Calculations on SrHg2F8 (I-4) with r2SCAN yield a largest atomic moment of 0.32 μB, a magnetisation of 0.00 T and a lead of parallel spins over the best other order of -3 meV per magnetic atom.